First-principles data

HISS run on Mg2NiPd (space group P4/mmm, tetragonal) finished: computed band gap = 0.00 eV
hybrid DFT (HSE06) run on AgPtRhSn (space group F-43m, cubic) finished: computed band gap = 0.00 eV
DFT (r2SCAN) run on L12 Pt3Sn, (110) slab, outermost layer PtSn, subsurface 2 Pt finished: WF = 4.49 eV
PET-OMat-S (machine-learned potential) run on F2Ga2MoO8W (space group P-4m2, tetragonal) finished: bulk modulus = 79 GPa